Calculated properties

Formula & Symmetry & Method & Result \\
\hline
CsKCl$_2$ & Cmcm, #63 & DFT (r2SCAN) & unit cell volume 573.8 Å³; number of formula units Z 4 \\
Cu$_3$O & P-31m, #162 & MACE-MPA-0 (machine-learned potential) & unit cell volume 88.49 Å³; number of atoms in the cell 8; volume per atom 11.06 Å³ \\
delafossite AgScO2 & R-3m & DFT (r2SCAN) & unit cell volume (hexagonal axes) 165.2 Å³; number of atoms in the cell 12; volume per atom 13.77 Å³ \\
BiInS$_3$ & R3m, #160 & rVV10 & unit cell volume (hexagonal axes) 374.1 Å³; number of formula units Z 3; volume per atom 24.94 Å³ \\
Ge$_3$C & Imm2, #44 & DFT (r2SCAN) & unit cell volume 272.4 Å³; number of atoms in the cell 16 \\
Ti2V6C4AsP3 & Cm & DFT (PBEsol) & unit cell volume (Z = 2) 361.3 Å³ \\
Cs$_2$LiAlCl$_6$ & Fm-3m, #225 & DFT (r2SCAN) & unit cell volume 1030 Å³; number of atoms in the cell 40 \\
C & R-3m, #166 & rev-vdW-DF2 & unit cell volume (hexagonal axes, 12 atoms) 106.5 Å³ \\
GeHfO$_4$ & Cmmm, #65 & SevenNet-l3i5 (machine-learned potential) & unit cell volume (Z = 2) 134.7 Å³ \\
Ca$_2$MgSe$_3$ & Cc, #9 & DFT (r2SCAN) & unit cell volume 767.6 Å³; number of atoms in the cell 24 \\
WNi$_2$P$_4$ & P-6m2, #187 & DFT (r2SCAN) & unit cell volume (Z = 1) 97.51 Å³ \\
Hg$_2$Zn$_4$Se$_3$Te$_3$ & P3m1, #156 & SevenNet-l3i5 (machine-learned potential) & unit cell volume 346.7 Å³; number of formula units Z 1 \\
WC-type ZrS & P-6m2, #187 & DFT (PBEsol) & unit cell volume (2 atoms) 34.60 Å³ \\
Zr2Cr2AlC3 & P63/mmc & MACE-MPA-0 (machine-learned potential) & unit cell volume (Z = 2) 195.4 Å³ \\
beta-Y2Si2O7 & C2/m & DFT (PBEsol) & unit cell volume (Z = 2) 285.1 Å³; volume per atom 12.96 Å³ \\
In$_2$AlSb$_3$ & Imm2, #44 & PET-OMAD-S (machine-learned potential) & unit cell volume (Z = 2) 391.0 Å³ \\
Pb3ZrPtO7 & I4mm & DFT (PBE) & unit cell volume 365.1 Å³; number of atoms in the cell 24 \\
Ti3Pt3Ge2Si & P-62m & PET-OMat-S (machine-learned potential) & unit cell volume 140.3 Å³; number of formula units Z 1 \\
MgSO & R3m, #160 & r2SCAN+rVV10 & unit cell volume (hexagonal axes, 9 atoms) 129.0 Å³; volume per atom 14.33 Å³ \\
Sc2SeS & R3m & PET-OMat-S (machine-learned potential) & unit cell volume (hexagonal axes) 230.2 Å³; number of atoms in the cell 12 \\
RuAuZnSn & F-43m, #216 & DFT (PBEsol) & unit cell volume (Z = 4) 257.3 Å³ \\
Mg$_2$Sc$_7$InTiTe$_{14}$Se$_2$ & R3m, #160 & r2SCAN+rVV10 & unit cell volume (hexagonal axes, Z = 3) 2478 Å³; volume per atom 30.59 Å³ \\
HfSiO4 & I41/amd & DFT (PBE) & unit cell volume (24 atoms) 261.5 Å³ \\
MgZrNi$_2$ & Fm-3m, #225 & PET-MAD-S 1.6 (machine-learned potential) & unit cell volume (Z = 4) 238.8 Å³ \\